DFT results

Crystal, Symmetry, Case, Functional, Remark, Result, experiment
La₃CoAg₂, #65, "neutral missing cobalt atom, Co-rich", r2SCAN, "Another defect let the crystal relax to a form that is 34 meV per atom lower, so the crystal is unstable at 0 K, and these numbers are for the undistorted form", formation energy before relaxation -0.22 eV; change in total magnetic moment 0.0 μ_B, -
cubic zirconium oxide sulfide, -, niobium-for-zirconium substitution, r2SCAN with HSE06 band edges, -, (0/-) acceptor level above the valence band 2.60 eV; (0/-) acceptor level below the conduction band 0.94 eV, -
La₅Y₂In₄, #10, -, r2SCAN, -, per-atom electron population of the occupied La(5d) states 2.2; DOS-weighted average of E − EF over occupied La 5d states -1.26 eV; per-atom electron population of the occupied La(4f) states 0.1; DOS-weighted average of E − EF over occupied La 4f states -0.83 eV; per-atom electron population of the occupied Y(4d) states 2.1; DOS-weighted average of E − EF over occupied Y 4d states -1.66 eV, -
beta-lead(II) tellurite, -, "fluorine-for-oxygen substitution, site 4a at 0.12 0.48 0.6, in the growth that favours it most", r2SCAN with HSE06 band edges, -, formation energy for EF in the middle of the band gap 0.10 eV, -
CaTiIr₂Al, #119, -, r2SCAN, -, volume-normalised absorption cross-section of a small spherical particle in water over 400–700 nm 13 μm²/μm³; volume-normalised absorption cross-section of a small spherical particle in water over 700–1350 nm 6.2 μm²/μm³, -
Fr₂NaGdI₆, #225, -, r2SCAN+rVV10, -, distance to the convex hull 2 meV/atom; theoretical density 5.10 g/cm³; DFT+SOC formation energy -1.646 eV/atom, -
In₃BiTe, #11, -, r2SCAN+rVV10, -, C11 34.8 GPa; C12 17.6 GPa; C13 8.2 GPa; C22 43.3 GPa; C23 15.9 GPa; C33 49.6 GPa, -
divanadium pentoxide (V₂O₅), #11, -, r2SCAN+U+rVV10, -, bulk modulus B0 39 GPa, V2O5 (Pmmn): bulk modulus = 50 GPa
bismuth scandium oxide (BiScO₃), #161, tin-for-bismuth substitution, HSE06, -, (+/-) transition level above the valence band 2.50 eV; (+/-) transition level below the conduction band 1.79 eV, -
Ta₄CrRu₃, #123, -, r2SCAN, -, "mean ε2 over 800–2500 nm (interband only, no Drude term) 35", -
Sc₃Te₂Se, #164, -3% uniaxial strain along [0001], SCAN, -, DOS within ~0.2 eV of EF 0.704 states/eV per atom, -
SrMoSbO₆, #163, -, r2SCAN+U, -, average QTAIM atomic volume of Sr 18.1 Å3; average QTAIM atomic volume of Mo 9.5 Å3; average QTAIM atomic volume of Sb 9.1 Å3; average QTAIM atomic volume of O 15.5 Å3, -
Ag₂AuGeSe₄, #82, -, r2SCAN+rVV10, -, imaginary part of the interband dielectric function at 0.5 eV 15; imaginary part of the interband dielectric function at 0.75 eV 14; imaginary part of the interband dielectric function at 1 eV 6.1; imaginary part of the interband dielectric function at 1.25 eV 3.2; imaginary part of the interband dielectric function at 1.5 eV 2.2; imaginary part of the interband dielectric function at 2 eV 4.7, -
zinc-blende cadmium(II) telluride, -, missing cadmium atom, HSE06, -, metastable (0/-) acceptor level above the valence band 0.65 eV; metastable (0/-) acceptor level below the conduction band 0.87 eV; metastable (-/2-) double acceptor level above the valence band 0.44 eV; metastable (-/2-) double acceptor level below the conduction band 1.07 eV, -
U₃Si₂C₂, #139, -, PBEsol+SOC, -, DOS within ~0.2 eV of EF 1.908 states/eV per atom; highest spin moment of any atom 1.071 μ_B; maximum absolute m_orb over all atomic sites 0.574 μ_B, -
KVBrCl4, C2/m, -, r2SCAN+U+rVV10, -, b-axis hole effective mass 2.4 m₀; hole effective mass mh* at 3° to the [101̄] axis 5.4 m₀; hole effective mass mh* at 15° to the [101] axis 27 m₀, -
ScPd₆Au, #123, -, r2SCAN, -, imaginary part of the interband dielectric function at 3 eV 15; imaginary part of the interband dielectric function at 5 eV 5.8, -
I4/mmm NbPd3(101) on R-3m RbYS2(10-14), -, -, r2SCAN+rVV10 with HSE06 band edges, this method failed a lab check: a barrier's change between two metals on one substrate, n-type barrier height 0.371 eV; p-type barrier height 2.85 eV, -
Pt₄Cu₃, #194, -, r2SCAN, -, V/N 13.9 Å3/atom, -
CuCoRhF6, P312, spins parallel, PBEsol, -, V/N 11.8 Å3/atom, -
CaHf(AsO₄)₂, #119, -, r2SCAN, -, distance to the convex hull 19 meV/atom; cohesive energy (E_coh) 5.46 eV/atom; theoretical density 5.61 g/cm³; DFT+SOC formation energy -2.380 eV/atom, -
Cd3SeS2, Fdd2, "S vacancy, site 8a at 0 0 0.13, in the growth that favours it most", r2SCAN+rVV10 with HSE06 band edges, further charges may be stable, formation energy at the VBM for charge state +2 -0.67 eV; formation energy at the VBM for charge state +1 0.86 eV; formation energy at the VBM for charge state 0 1.29 eV, -
vanadium tribromide (VBr₃), #2, at 300 K, r2SCAN+U+rVV10, -, "median vg (heat carriers, lowest-κ direction) 1.1 km/s; median relaxation time of heat-carrying phonons along the lowest-κ direction 13 ps", -
L12 Fe₃Ga, -, dilute Zr impurity, r2SCAN, it replaces Fe; with a chemical potential of -0.14 eV for the replaced atom, solution energy E_sol (elemental solute reference) 0.91 eV, -
LaScS3, Pnma, at 600 K, r2SCAN, -, median free path ℓ of the phonons that carry heat 12 nm; median group velocity vg of the heat carriers 2.5 km/s; median lifetime of heat-carrying phonons 5.5 ps, -
Ag₂GeAsSe₄, #1, -, r2SCAN, -, electronic DOS at the Fermi energy 0.50 per eV per atom, -
HfZr₃N₄, #221, -, r2SCAN, -, formation energy from the elements -1.93 eV/atom, -
Na₂Ba₂UO₂S₄, #2, at 300 K, r2SCAN, -, third- to second-order force ratio F3/F2 in percent at classical thermal displacements 18; percent of heat-carrying phonon scattering due to four-phonon processes 28; percentage of lattice thermal conductivity from wave-like tunnelling 21, -
C₄H₁₂F₄O₂Se₂Sn₂, #2, +2.4% uniaxial strain along [100], ωB97X, -, calculated Eg 9.22 eV, -
Bi₂(SeO₄)(TeO₃)₂, #15, -, r2SCAN, -, per-atom electron population of the occupied Te(5p) states 1.9; occupied Te 5p band center relative to the valence band maximum -3.78 eV; per-atom electron population of the occupied Se(4p) states 1.4; occupied Se 4p band center relative to the valence band maximum -5.56 eV; per-atom electron population of the occupied O(2p) states 5.0; occupied O 2p band center relative to the valence band maximum -2.39 eV, -
La₃AgSiSe₇, #173, antisite selenium on the silicon sublattice, r2SCAN with HSE06 band edges, -, "ZPL energy for hole capture by the -1 charge state 1.50 eV; Franck–Condon shift for hole capture at charge -1 0.58 eV; average phonon energy for hole capture in charge state -1 14 meV; lower bound on the Huang–Rhys factor S for hole capture in charge state -1 42.0; classical barrier for nonradiative hole capture in charge state -1 0.37 eV; Eem (radiative h⁺ capture, initial charge -1) 0.92 eV", -
Mn₇V₅O₁₆, #14, -, r2SCAN+U, -, average partial charge on manganese by Bader partitioning 1.63 e; average partial charge on vanadium by Bader partitioning 1.95 e; average partial charge on oxygen by Bader partitioning -1.32 e, -